{"formula": "La2Sc3Pt4", "sg": "P21/c", "xc": "r2SCAN meta-GGA", "Sc–Pt nearest-neighbor distance [angstrom]": 2.73, "La–Pt nearest-neighbor distance [angstrom]": 2.99}
{"formula": "LaCuPuS4", "sg": "P-1, triclinic", "xc": "r2SCAN meta-GGA", "Cu–S nearest-neighbor distance [angstrom]": 2.22, "shortest S–S distance [angstrom]": 2.27, "Pu–S nearest-neighbor distance [angstrom]": 2.77, "La–S nearest-neighbor distance [angstrom]": 2.83}
{"formula": "SrRhPdSn2", "sg": "P4/nmm, tetragonal", "xc": "r2SCAN meta-GGA", "Rh–Sn nearest-neighbor distance [angstrom]": 2.63, "Pd–Sn nearest-neighbor distance [angstrom]": 2.70, "Sr–Pd nearest-neighbor distance [angstrom]": 3.44}
{"formula": "Tl3SnBr6", "sg": "R-3, rhombohedral", "xc": "r²SCAN+rVV10", "Sn–Br nearest-neighbor distance [angstrom]": 2.63, "Tl–Br nearest-neighbor distance [angstrom]": 3.16}
{"formula": "TlZnCrF6", "sg": "P312, trigonal", "xc": "r²SCAN+U", "Cr–F nearest-neighbor distance [angstrom]": 1.92, "Zn–F nearest-neighbor distance [angstrom]": 2.04, "Tl–F nearest-neighbor distance [angstrom]": 2.78}
{"formula": "BaScV2O8", "sg": "P-3m1, trigonal", "xc": "r2SCAN meta-GGA", "V–O nearest-neighbor distance [angstrom]": 1.66, "Sc–O nearest-neighbor distance [angstrom]": 2.08, "Ba–O nearest-neighbor distance [angstrom]": 2.83}
{"formula": "Mg3Ag4", "sg": "I4/mmm, tetragonal", "xc": "r2SCAN meta-GGA", "Mg–Ag nearest-neighbor distance [angstrom]": 2.80}
{"formula": "C9H7AgBF4N7", "sg": "P21/m, monoclinic", "xc": "r²SCAN+rVV10", "C–H nearest-neighbor distance [angstrom]": 1.08, "C–N nearest-neighbor distance [angstrom]": 1.32, "shortest N–N distance [angstrom]": 1.36, "B–F nearest-neighbor distance [angstrom]": 1.39, "Ag–N nearest-neighbor distance [angstrom]": 2.29}
{"formula": "Rb3Ac2PuTe6", "sg": "C2/m, monoclinic", "xc": "r²SCAN+rVV10", "Pu–Te nearest-neighbor distance [angstrom]": 3.19, "Ac–Te nearest-neighbor distance [angstrom]": 3.33, "Rb–Te nearest-neighbor distance [angstrom]": 3.63}
{"formula": "Nb12NiAl3", "sg": "Pmmm, orthorhombic", "xc": "r2SCAN meta-GGA", "shortest Nb–Nb distance [angstrom]": 2.45, "Nb–Ni nearest-neighbor distance [angstrom]": 2.84, "Nb–Al nearest-neighbor distance [angstrom]": 2.85}
{"formula": "CaNi12B6", "sg": "R-3m, rhombohedral", "xc": "r2SCAN meta-GGA", "Ni–B nearest-neighbor distance [angstrom]": 2.02, "Ca–Ni nearest-neighbor distance [angstrom]": 3.06}
{"formula": "Pd5AgBi2", "sg": "I4/mmm, tetragonal", "xc": "r2SCAN meta-GGA", "Pd–Bi nearest-neighbor distance [angstrom]": 2.80, "shortest Pd–Pd distance [angstrom]": 2.80, "Pd–Ag nearest-neighbor distance [angstrom]": 2.86}
{"formula": "C4H5N5O2", "sg": "P21/c, monoclinic", "xc": "r²SCAN+rVV10", "H–O nearest-neighbor distance [angstrom]": 0.97, "H–N nearest-neighbor distance [angstrom]": 1.02, "C–N nearest-neighbor distance [angstrom]": 1.15, "C–O nearest-neighbor distance [angstrom]": 1.24, "shortest N–N distance [angstrom]": 1.32}
{"formula": "ScZrP", "sg": "Pnma", "xc": "r2SCAN meta-GGA", "Sc–P nearest-neighbor distance [angstrom]": 2.64, "Zr–P nearest-neighbor distance [angstrom]": 2.75}
{"formula": "CuSbSe", "sg": "Pmn21, orthorhombic", "xc": "r2SCAN meta-GGA", "Cu–Se nearest-neighbor distance [angstrom]": 2.54, "Sb–Se nearest-neighbor distance [angstrom]": 2.64}
{"formula": "VAu6In", "sg": "P4/mmm", "xc": "r2SCAN meta-GGA", "shortest Au–Au distance [angstrom]": 2.87, "V–Au nearest-neighbor distance [angstrom]": 2.87, "Au–In nearest-neighbor distance [angstrom]": 2.94}